| Crystal | Symmetry | Functional | Remark | Result |
|---|---|---|---|---|
| monoclinic Pt5Pd3Cr2 | Pm, monoclinic | GGA-PBEsol | not the ground state | unit-cell volume (Z = 1) 143.6 Å³ |
| trigonal CuNiSi2 | P-3m1, trigonal | r2SCAN meta-GGA | - | unit-cell volume (4 atoms) 53.08 Å³ |
| monoclinic CoMgSb6 | C2/m, monoclinic | r2SCAN+rVV10 | - | unit-cell volume 850.6 Å³; number of formula units Z 4; volume per atom 26.58 Å³ |
| trigonal Bi2RaO6 | P-31m, trigonal | r2SCAN meta-GGA | - | unit-cell volume 163.4 Å³; number of formula units Z 1 |
| rhombohedral GaAgPdBa | R3m, rhombohedral | r2SCAN+SOC | - | unit-cell volume (hexagonal axes, 12 atoms) 300.7 Å³ |
| tetragonal MgSr5N2Sb2 | I4/mmm, tetragonal | PET-OMat-S+D3(BJ) (machine-learned potential) | - | unit-cell volume (20 atoms) 505.8 Å³; volume per atom 25.29 Å³ |
| tetragonal ZnCu2I4 | P-42m, tetragonal | MS-B86bl | - | unit-cell volume (7 atoms) 224.2 Å³ |
| tetragonal HgCu2NaF8 | I422, tetragonal | r2SCAN meta-GGA | - | unit-cell volume (Z = 2) 297.1 Å³ |
| NaAgTe | Cmme | TM | - | unit-cell volume 360.4 Å³; number of formula units Z 4 |
| Ba4PBiSe | I4mm | HSE06 hybrid DFT | - | unit-cell volume (Z = 2) 614.2 Å³ |
| rhombohedral Zr3Hf2O10 | R-3m, rhombohedral | MACE-MPA-0 (machine-learned potential) | - | unit-cell volume (hexagonal axes) 504.7 Å³; number of formula units Z 3 |
| monoclinic Pt3ZrSSe7 | Cm, monoclinic | rev-vdW-DF2 | - | unit-cell volume (24 atoms) 524.7 Å³ |
| rhombohedral MgMn2O4 (magnesium manganese(III) oxide) | R3m, rhombohedral | PET-OMat-S (machine-learned potential) | not the ground state | unit-cell volume (hexagonal axes) 469.1 Å³; number of atoms in the cell 42; volume per atom 11.17 Å³ |
| monoclinic Ni4Li3SbO8 | C2/m, monoclinic | r2SCAN+U | - | unit-cell volume (32 atoms) 299.8 Å³ |
| orthorhombic Ni7Co5 | Cmmm, orthorhombic | r2SCAN meta-GGA | - | unit-cell volume 254.0 Å³; number of atoms in the cell 24; volume per atom 10.58 Å³ |
| tetragonal HgZnS2 | P-4m2, tetragonal | Stillinger-Weber (force field) | - | unit-cell volume 89.23 Å³; number of formula units Z 1 |